{"compound": "amorphous 77.3SiO2·12.9B2O3·9.8K2O", "method": "r2SCAN+rVV10", "remark": "a learned potential made the glass", "longitudinal speed of sound [km/s]": 5.12, "transverse speed of sound [km/s]": 2.99}
{"compound": "ordered SnTe0.25Se0.75", "space_group": "Pm, monoclinic", "method": "r2SCAN+rVV10", "formation energy [eV/atom]": -0.39}
{"compound": "Cd2LaS3", "space_group": "P-3m1, trigonal", "method": "HSE", "computed band gap [eV]": 0.00}
{"compound": "La2Ag3AuAl4", "space_group": "P-4m2, tetragonal", "method": "r²SCAN", "plasma frequency [eV]": 4.68, "rms Fermi velocity [×10⁵ m/s]": 5.54, "resistivity times mean free path [×10⁻¹⁶ Ω m²]": 13.4, "lowest plasma frequency [eV]": 3.73, "highest plasma frequency [eV]": 5.09, "resistivity times mean free path along best axis [×10⁻¹⁶ Ω m²]": 11.4}
{"compound": "MgHfRh4Zn2", "space_group": "P4/mmm, tetragonal", "method": "GGA-PBEsol", "bulk modulus [GPa]": 180}
{"compound": "monolayer SnS on Rh(110)", "method": "r2SCAN+rVV10", "remark": "the sheet didn't stay whole", "unrelaxed work of separation [J/m²]": 3.524, "spacing [Å]": 1.607, "work function of the contact [eV]": 4.520}
{"compound": "Fr2LuAgBr6", "space_group": "Fm-3m", "method": "PET-MAD-S 1.6 (machine-learned potential)", "lowest optical phonon at the zone centre (negative if imaginary) [cm⁻¹]": 18.62}
{"compound": "Na2Cu2PuS4", "space_group": "C2/m, monoclinic", "method": "r²SCAN", "electron mass (at 3° from a) [m_e]": 3.1, "electron mass (along b) [m_e]": 18, "electron mass (at 3° from the normal to the ab plane) [m_e]": 32}
{"compound": "YAu2GaAl", "space_group": "P4/nmm, tetragonal", "method": "LAK", "volume [Å³/atom]": 20.2}
{"compound": "In0.625Ga0.375Sb/In0.5625Al0.375Ga0.0625Sb on In0.25Al0.75Sb(001)", "method": "HSE06 with spin–orbit coupling", "electron barrier from the first layer into the second [eV]": 0.458, "hole barrier from the first layer into the second [eV]": 0.175, "computed first layer's gap [eV]": 0.177, "computed second layer's gap [eV]": 0.810}
{"compound": "Ag2InBS4", "space_group": "I-4, tetragonal", "method": "r²SCAN", "elastic constant (C11) [GPa]": 96.4, "elastic constant (C12) [GPa]": 63.1, "elastic constant (C13) [GPa]": 64.1, "elastic constant (C33) [GPa]": 88.6, "elastic constant (C44) [GPa]": 16.7, "elastic constant (C66) [GPa]": 27.5}
{"compound": "ScFeSi", "space_group": "Pnma", "method": "r²SCAN", "shear modulus [GPa]": 70.2, "Young's modulus [GPa]": 174, "Poisson ratio": 0.24, "density [g/cm³]": 4.64, "hydrostatic bulk modulus [GPa]": 111, "universal anisotropy index": 1.3}
{"compound": "C6H4ClCu2N5", "space_group": "Cc, monoclinic", "method": "r2SCAN+rVV10", "mean Bader basin volume (Cu) [Å³]": 15.3, "mean Bader basin volume (C) [Å³]": 9.2, "mean Bader basin volume (N) [Å³]": 11.7, "mean Bader basin volume (H) [Å³]": 5.4, "mean Bader basin volume (Cl) [Å³]": 25.8}
{"compound": "Ba6NiAu3", "space_group": "P2_1/c, monoclinic", "method": "r²SCAN", "formation energy [eV/atom]": -0.45}
{"compound": "BaSiS3", "space_group": "C2/c, monoclinic", "method": "r2SCAN+rVV10", "elastic constant (C44) [GPa]": 20.9, "elastic constant (C55) [GPa]": 20.7, "elastic constant (C66) [GPa]": 12.9, "elastic constant (C15) [GPa]": -1.5, "elastic constant (C25) [GPa]": -1.6, "elastic constant (C35) [GPa]": 0.3}
{"compound": "ZnAl4O7", "space_group": "C2/c, monoclinic", "method": "r²SCAN", "electron mass (at 24° from the normal to the ab plane) [m_e]": 0.40, "electron mass (along b) [m_e]": 0.43, "electron mass (at 6° from [10−1]) [m_e]": 0.44}
{"compound": "β-Ga2O3", "space_group": "C2/m, monoclinic", "system": "pair made of a substitutional C impurity at the O site and a substitutional Cl impurity at the O site", "method": "HSE", "remark": "C_O–Cl_O(+5) may not be converged; the host may rearrange around C_O–Cl_O(+5); shallow levels aren't counted", "highest stable charge [e]": 5}
{"compound": "alpha-Al2O3", "space_group": "R-3c, rhombohedral", "system": "pair made of a substitutional C impurity at the Al site and a substitutional Hf impurity at the Al site", "method": "HSE", "remark": "C_Al–Hf_Al(-4) can rearrange into a lower defect; C_Al–Hf_Al(-4) has rearranged away from the named sites; the host may rearrange around C_Al–Hf_Al(-4); C_Al–Hf_Al(-4) may not be converged; the host may rearrange around C_Al(-3)", "binding energy (positive if they attract) (C_Al(-3) + Hf_Al(-1) → C_Al–Hf_Al(-4)) [eV]": 4.06}
{"compound": "Mg2SnGeN4", "space_group": "I-4, tetragonal", "method": "r²SCAN", "lowest optical phonon at the zone centre (negative if imaginary) [cm⁻¹]": 204.6, "mean electronic relative permittivity": 5.164, "long-wavelength refractive index (mean over directions)": 2.272, "birefringence (extraordinary less ordinary index)": 0.088}
{"compound": "Hf2TiRh3", "space_group": "Immm, orthorhombic", "method": "r²SCAN", "states at Fermi level with spin-orbit coupling [per eV per atom]": 0.45, "cohesive energy with spin-orbit coupling [eV/atom]": 6.33}
{"compound": "Tl2Ge2Se5", "space_group": "C2/c", "method": "r2SCAN+rVV10", "electron mass (at 2° from the normal to the bc plane) [m_e]": 0.82, "electron mass (along b) [m_e]": 0.87, "electron mass (at 2° from c) [m_e]": 2.0}
{"compound": "Ag2MgSnSe4", "space_group": "I-4, tetragonal", "method": "r2SCAN+rVV10", "mean on site force constant (Ag) [N/m]": 48, "mean on site force constant (Mg) [N/m]": 97, "mean on site force constant (Sn) [N/m]": 189, "mean on site force constant (Se) [N/m]": 117}
{"compound": "cubic AlAs (110) grown on cubic BP (110)", "method": "r2SCAN+rVV10", "work of separation [J/m²]": 1.62, "shortest distance across [Å]": 2.07, "interface dipole [eV]": -1.01}
{"compound": "V2WSe4S2", "space_group": "P3m1, trigonal", "method": "r2SCAN+rVV10", "mean electron effective mass [m_e]": 0.97}